First-principles data

compound; symmetry; method; larger of the average electron and hole effective masses [m0]
monoclinic lithium monoarsenide; P21/c, No. 14; r2SCAN meta-GGA; 0.58